[DFT-PBEsol] Cu-Ga-Al compound Cu₃Ga₃Al (space group P-3m1): density ρ = 6.76 g/cm³, energy above the convex hull of competing phases = 29 meV atom⁻¹, DOS at the Fermi level = 0.28 per eV per atom